With MACE-MPA-0 (machine-learned potential), we obtain for TaGeSi (space group P3_212) a conventional cell volume (Z = 3) of 137.0 Å³.

Calculations on La16NiSi11 (space group P-4) with r2SCAN meta-GGA yield a volume of the unit cell (28 atoms) of 807.2 Å³ and a volume per atom of 28.83 Å³.

Calculations on Fe3In (space group Pm-3m) with r2SCAN meta-GGA yield a volume of the unit cell of 55.60 Å³ and a number of atoms in the cell of 4.

Calculations on AsSbS3 (space group C2/m) with PET-OMat-S+D3(BJ) (machine-learned potential) yield a volume of the unit cell (20 atoms) of 452.6 Å³ and a volume per atom of 22.63 Å³.

With DFT (PBEsol), we obtain for Sn7Te (space group Fm-3m) a conventional cell volume of 859.4 Å³, a number of formula units Z of 4 and a volume per atom of 26.86 Å³.

Calculations on SrGa2Sb2O7 (space group R32) with r2SCAN meta-GGA yield a cell volume V (hexagonal axes) of 608.8 Å³ and a number of atoms in the cell of 36.

Calculations on InHSe (space group P-1) with DFT-LDA (remark: doubtful: it relaxed to a cell whose proportions differ from the given one's by over 8%) yield a conventional cell volume (Z = 2) of 133.4 Å³.

With DFT (PBEsol), we obtain for SnSi2GeO8 (space group P-4m2) a conventional cell volume of 250.0 Å³ and a number of formula units Z of 1.

Calculations on NaAlTi2GeO8 (space group Cm) with r2SCAN meta-GGA yield a volume of the unit cell (Z = 2) of 282.1 Å³.

With MACE-MPA-0 (machine-learned potential), we obtain for Ag3CuBr8 (space group R-3m) a cell volume V (hexagonal axes) of 947.9 Å³ and a number of formula units Z of 3.

With r2SCAN meta-GGA, we obtain for V2ZnSn2 (space group Pm) a volume of the unit cell (Z = 8) of 809.2 Å³ and a volume per atom of 20.23 Å³.

Calculations on Ge2Si9C5 (space group R3m) with DFT (PBEsol) yield a unit cell volume (hexagonal axes) of 683.0 Å³ and a number of formula units Z of 3.

Calculations on Sn3GeO8 (space group P-4m2) with DFT (PBEsol) yield a conventional cell volume of 155.6 Å³ and a number of atoms in the cell of 12.

With PET-OMat-S (machine-learned potential), we obtain for CaCN2 (space group R-3m) a cell volume (hexagonal axes, Z = 3) of 178.9 Å³.

With r2SCAN meta-GGA, we obtain for half-Heusler LiMgSb a conventional cell volume of 291.7 Å³ and a number of atoms in the cell of 12.

Calculations on VMnIrGa (space group Imm2) with r2SCAN meta-GGA yield a unit cell volume of 110.4 Å³ and a number of formula units Z of 2.

With PET-OMAD-S (machine-learned potential), we obtain for HfTiSi4 (space group Amm2) a cell volume V of 178.9 Å³ and a number of formula units Z of 2.

Calculations on NbCo3B4 (space group P6_3/m) with DFT (PBE) yield a unit cell volume of 141.4 Å³, a number of atoms in the cell of 16 and a volume per atom of 8.840 Å³.

Calculations on Ba4Zn6TlGaSn8 (space group I-42m) with r2SCAN+SOC yield a volume of the unit cell (40 atoms) of 1062 Å³ and a volume per atom of 26.54 Å³.

With r2SCAN meta-GGA, we obtain for Fe2Al (space group P-3m1) a unit-cell volume of 36.96 Å³ and a number of formula units Z of 1.

Calculations on WMoS2Te2 (space group P3m1) with PBE+D3(BJ) yield a unit cell volume (6 atoms) of 122.0 Å³.

Calculations on NaMgAuF6 (space group P312) with SevenNet-l3i5 (machine-learned potential) yield a cell volume (9 atoms) of 126.6 Å³.

With SG4, we obtain for Ba2IrO4 (space group I4/mmm) a unit cell volume (Z = 2) of 210.0 Å³.

Calculations on In2SSe2 (space group Cm) with DFT (PBEsol) yield a cell volume V (Z = 2) of 276.0 Å³.